First-principles data

PBEsol predicts that SnNa2O3 (C2/c) (remark: without LO-TO splitting) has a highest Γ-point phonon frequency of 668 cm^-1.
HSE06 gives WPb3O6 (R3) (remark: without LO-TO splitting) a highest Γ-point phonon frequency of 827 cm^-1.
r2SCAN+rVV10 predicts that Sb8S9 (R-3m) (remark: has imaginary modes; without LO-TO splitting) has a highest Γ-point phonon frequency of 283 cm^-1.
PBEsol predicts that IrPdCuAl (F-43m) (+1% uniaxial strain along [110], other dimensions held) (remark: without LO-TO splitting) has a highest Γ-point phonon frequency of 300 cm^-1.